Calculated properties

According to DFT-r2SCAN, UN2 (Pnma) has a unit cell volume of 141.1 Å³ and a number of formula units Z of 4. At the DFT-r2SCAN level, orthorhombic neptunium nickel silicide (NpNi4Si) (Cmmm, #65) shows a unit cell volume of 160.9 Å³ and a number of formula units Z of 2. According to r2SCAN+U, rhombohedral MgIn2GeO6 (R3, #146) has a unit cell volume (hexagonal axes) of 330.0 Å³ and a number of atoms in the cell of 30. According to r2SCAN50, rock-salt ZnO has a unit cell volume of 74.98 Å³ and a number of atoms in the cell of 8. At the DFT (LDA) level, C11b NbSi2 (I4/mmm, #139) shows a unit cell volume of 85.93 Å³ and a number of formula units Z of 2. According to DFT-r2SCAN, orthorhombic Zr-Ga compound ZrGa2 (Cmmm, #65) has a unit cell volume (Z = 4) of 212.5 Å³. According to PBE+D3(BJ), SnMoSe3Te (P3m1) has a unit cell volume of 141.0 Å³ and a number of atoms in the cell of 6. According to DFT-r2SCAN, Mg3V2S8 (R-3m) has a unit cell volume (hexagonal axes, 39 atoms) of 846.1 Å³ and a volume per atom of 21.69 Å³. At the r2SCAN+rVV10 level, monoclinic C6H12CuN4OS2 (Cc, #9) shows a unit cell volume (Z = 4) of 1112 Å³. According to PET-MAD-S 1.6 (machine-learned potential), trigonal scandium gallium arsenide (ScGaAs2) (P3m1, #156) has a unit cell volume of 103.0 Å³ and a number of atoms in the cell of 4. According to DFT-r2SCAN, tetragonal titanium ruthenium rhodium antimonide (TiRuRhSb) (I-4m2, #119) has a unit cell volume (Z = 2) of 123.8 Å³. According to DFT-PBE, rhombohedral Sc-Co compound Sc2Co17 (R-3m, #166) has a unit cell volume (hexagonal axes) of 696.0 Å³ and a number of atoms in the cell of 57. According to DFT-r2SCAN, tetragonal nickel zirconium vanadium nitride (NiZrVN2) (I4mm, #107) has a unit cell volume (Z = 2) of 110.7 Å³. At the DFT-PBEsol level, tetragonal K4Li4SeS3 (I4mm, #107) shows a unit cell volume (24 atoms) of 521.5 Å³. According to HSEsol, KIF2 (P63/mmc) has a unit cell volume (8 atoms) of 202.8 Å³ and a volume per atom of 25.35 Å³. According to DFT-r2SCAN, tetragonal cesium nickel telluride (CsNi2Te2) (I4/mmm, #139) has a unit cell volume of 271.0 Å³ and a number of atoms in the cell of 10. At the DFT-r2SCAN level, hexagonal rubidium silver sulfide (RbAgS) (P-6m2, #187) shows a unit cell volume of 81.36 Å³ and a number of formula units Z of 1. According to DFT-r2SCAN, orthorhombic copper gallium vanadium nitride (CuGa2VN4) (P2221, #17) has a unit cell volume (80 atoms) of 889.6 Å³. At the DFT-r2SCAN level, orthorhombic Au-Ag-Al compound AuAg4Al (Cmmm, #65) shows a unit cell volume of 202.5 Å³ and a number of atoms in the cell of 12. According to SCAN+rVV10, L12 CrPt3 has a unit cell volume of 56.61 Å³ and a number of formula units Z of 1. At the MACE-MPA-0 (machine-learned potential) level, orthorhombic titanium niobium oxide (TiNbO4) (Cmmm, #65) shows a unit cell volume of 138.3 Å³ and a number of formula units Z of 2. According to DFT-PBE, monoclinic AlGaNAs (Pm, #6) has a unit cell volume (16 atoms) of 274.1 Å³ and a volume per atom of 17.13 Å³. According to PET-MAD-S 1.6 (machine-learned potential), hexagonal ruthenium boride (Ru2B3) (P63/mmc, #194) has a unit cell volume of 93.86 Å³, a number of formula units Z of 2 and a volume per atom of 9.386 Å³. According to DFT-r2SCAN, cubic lithium cadmium germanide (Li2CdGe) (F-43m, #216) has a unit cell volume of 266.7 Å³ and a number of atoms in the cell of 16.